Computed values

Formula & Symmetry & Functional & Result \\
\hline
CsZnAmTe3 & Cmcm & r2SCAN+rVV10 & band centre from the Fermi level (filled shells, Am 5f) -0.72 eV; electrons per atom (filled shells, Te 5s) 1.7; band centre from the Fermi level (filled shells, Te 5s) -10.69 eV; electrons per atom (filled shells, Te 5p) 4.7; band centre from the Fermi level (filled shells, Te 5p) -2.00 eV \\
tetragonal BiGe$_5$Te$_4$ & I4/mmm & r2SCAN+rVV10 & band centre from the Fermi level (filled shells, Bi 6p) -3.01 eV; electrons per atom (filled shells, Te 5s) 1.8; band centre from the Fermi level (filled shells, Te 5s) -11.51 eV; electrons per atom (filled shells, Te 5p) 4.1; band centre from the Fermi level (filled shells, Te 5p) -3.21 eV \\
Sn3Sb2Se & P21/c & r2SCAN+rVV10 & band centre from the Fermi level (filled shells, Sb 5p) -3.14 eV; electrons per atom (filled shells, Se 4p) 4.5; band centre from the Fermi level (filled shells, Se 4p) -3.36 eV \\
K2Ce2InS6 & C2/m & r2SCAN+rVV10 & band centre from the Fermi level (filled shells, In 5s) -6.47 eV; electrons per atom (filled shells, In 5p) 1.5; electrons per atom (filled shells, S 3p) 4.7; band centre from the Fermi level (filled shells, S 3p) -2.39 eV \\
tetragonal YLaAs & I4/mmm & r2SCAN+rVV10 & band centre from the Fermi level (filled shells, As 4s) -11.06 eV; electrons per atom (filled shells, As 4p) 3.8; band centre from the Fermi level (filled shells, As 4p) -3.14 eV \\
monoclinic La$_4$GeSbSe$_2$ & P2/m & r2SCAN+rVV10 & band centre from the Fermi level (filled shells, Ge 4p) -1.28 eV; electrons per atom (filled shells, Sb 5s) 1.4; band centre from the Fermi level (filled shells, Sb 5s) -9.11 eV; electrons per atom (filled shells, Sb 5p) 3.7; band centre from the Fermi level (filled shells, Sb 5p) -2.25 eV; electrons per atom (filled shells, Se 4p) 4.6 \\